Computed values

SevenNet-l3i5 (machine-learned potential) gives Ag2InAlO4 (space group P1, no. 1) a unit cell volume of 319.9 Å³ and a number of formula units Z of 3. r2SCAN+U gives Mn3O2(BO3) (space group Pbam) a unit cell volume (Z = 4) of 371.5 Å³. DFT (PBEsol) predicts that CsBe2BO3F2 (space group R32, no. 155) has a volume of the conventional unit cell (hexagonal axes, 27 atoms) of 365.8 Å³. r2SCAN meta-GGA gives Mo3CrN4 (space group R-3m) a volume of the conventional unit cell (hexagonal axes, Z = 3) of 234.9 Å³ and a volume per atom of 9.786 Å³. DFT (PBEsol) predicts that vanadium monotelluride (space group Cmcm, no. 63) has a unit cell volume of 165.7 Å³ and a number of formula units Z of 4. r2SCAN meta-GGA predicts that strontium hafnate (space group R-3c, no. 167) has a unit cell volume (hexagonal axes, 30 atoms) of 411.0 Å³. GFN1-xTB (tight binding) gives WMo2ReS8 (space group Pmm2, no. 25) (remark: doubtful: it relaxed to a cell whose proportions differ from the given one's by over 8%) a unit cell volume (Z = 1) of 209.3 Å³. r2SCAN+rVV10 gives Na4Mg4Bi3Sb (space group P4mm) a unit cell volume of 337.1 Å³, a number of formula units Z of 1 and a volume per atom of 28.09 Å³.